Computed values

Task: estimate the r2SCAN result for Hf4GaAl [P4/mcc, tetragonal].
Answer: ρλ along the worst axis 18.7 ×10⁻¹⁶ Ω m²

Q: What does r2SCAN give for SrMgZnGa2 [I-4m2] (at 3 GPa)?
A: The a is 4.320 Å, the cell length c is 11.13 Å, the mass per unit volume is 5.064 g/cm3, the mean nearest-neighbour distance is 2.717 Å, the min. Sr–1NN distance is 3.299 Å and the longest Sr–X distance (X = first-shell neighbor) is 3.523 Å.

Q: What does PBEsol give for Rh2Pt [Pnma, orthorhombic]?
A: The density of electronic states g(E) within roughly 0.4 eV on either side of the Fermi level is 1.522 states/eV per atom, the Hill-averaged shear modulus G_H is 146.8 GPa, the Hill-averaged Young's modulus is 377.4 GPa, the ν (Hill average) is 0.286, the longitudinal sound speed in the polycrystalline material is 5.558 km s⁻¹ and the polycrystalline transverse sound velocity is 3.043 km s⁻¹.

Task: estimate the r2SCAN result for CrNi2Zn [P4/mmm, tetragonal].
Answer: R at λ = 450 nm 64 %, R at λ = 550 nm 66 %, R at λ = 633 nm 70 % and R at λ = 650 nm 70 %